Calculated properties

Formula & Space group & Method & Remark & Result \\
\hline
titanium niobium nitride Ti2NbN3 & C2/m, No. 12 & r²SCAN & - & cell volume V (12 atoms) 118.8 Å³; volume per atom 9.899 Å³ \\
AuAg2Br3 & Cmcm & SevenNet-0 (machine-learned potential) & doubtful: it relaxed to a cell whose proportions differ from the given one's by over 8% & cell volume V 630.7 Å³; number of formula units Z 4 \\